Simulation summary

ScSnF7 (P21, No. 4) | r²SCAN | frequency of the highest polar LO mode: 665 cm⁻¹
Be(H2PO2)2 (P41212), (001) surface, ending in H over P, from the bulk band edges | r2SCAN+rVV10 | surface electron affinity: 0.12 eV
tetragonal SrRuO3 (I4/mcm, No. 140) | r²SCAN (remark: has imaginary modes; without LO-TO splitting) | top zone-centre optical mode: 645 cm⁻¹
penroseite (NiSe2) | PBE+U | spin moment at the Ni site: 1.46 μB
rocksalt CaTe (Fm-3m, No. 225) | r2SCAN+D3 | formation energy per atom: -1.95 eV atom⁻¹ [measured: formation enthalpy -1.41 eV/atom (NaCl type, 298 K)]
Pm2Be2GeO7 (P-421m) | r2SCAN shifted to the HSE06 gap (remark: 4f levels left out) | optical absorption edge at 1 μm⁻¹ (direct transitions only): 6.35 eV | calculated optical absorption onset relative to E_g: 0.07 eV | optical absorption edge at 10 μm⁻¹ (direct transitions only): 6.94 eV | α_dir(589 nm): 0.00 per μm | ideal solar cell efficiency for a 0.5 μm thick absorber with direct absorption only: 0.0 %
Zr2Sn3S7Se3 (P3m1, No. 156) | MACE-MPA-0+D3(BJ) (machine-learned potential) | G_VRH: 22.42 GPa | polycrystalline Young's modulus (Hill): 56.26 GPa | c11: 129.2 GPa | c12: 37.44 GPa | c13: 12.13 GPa | c33: 36.22 GPa
Sc2WRu3 (P-3m1, No. 164) | r²SCAN | volume: 15.6 Å^3/atom
Sr-terminated SrZrO3(101) (orthorhombic perovskite type) with an Au(001) overlayer | r2SCAN+rVV10 (remark: this method failed a lab check: a work of adhesion's change between two substrates) | work of separation (WoS): 0.91 J/m^2 | W_ad (capped at 2γ_metal): 0.91 J/m^2 | Young contact angle θ_Y: 110 deg
Ni2AuIn2 (P3m1, No. 156) | r²SCAN | volume: 16.8 Å^3/atom
SrYNi2P2 (P63/mmc) | r²SCAN | elastic shear modulus: 55.3 GPa | elastic modulus: 141 GPa | Poisson's ratio ν: 0.27 | ρ_calc: 5.39 g/cm^3 | bulk modulus B: 102 GPa | A_U: 0.14
Zr2NbPt (Ama2, No. 40) | r²SCAN | principal component of the electric field gradient at the niobium site: 10.9 ×10²¹ V/m² | (V_xx − V_yy)/V_zz at the Nb site: 0.15 | Nb quadrupolar coupling constant C_Q (absolute value): 84.0 MHz | highest NQR transition frequency for Nb: 14.0 MHz
Ta4MnCo (I422, No. 97) | r²SCAN | total DOS at the Fermi energy calculated with SOC: 0.87 per eV per atom | cohesive energy with SOC: 6.39 eV atom⁻¹
glassy Si33.33O66.67, O(i), averaged over sites | HSE (remark: this method failed its lab check; a learned potential made the glass; HSE06 spreads holes too much in silica) | (+1/0) level relative to the valence band maximum: 1.04 eV | (+1/0) level's depth below the conduction band minimum: 6.45 eV | (0/−1) level relative to the valence band maximum: 4.18 eV | (0/−1) level's depth below the conduction band minimum: 3.31 eV | (−1/−2) level relative to the valence band maximum: 4.56 eV | (−1/−2) level's depth below the conduction band minimum: 2.93 eV
TiRhPtZn (I-4m2) | r²SCAN | interband contribution to ε_2 at 3 eV: 24 | interband contribution to ε_2 at 5 eV: 7.9
Pd3AuSn (C2/c) | r²SCAN | mean Pd Bader volume: 16.1 Å3 | mean Au Bader volume: 18.1 Å3 | mean Sn Bader volume: 15.8 Å3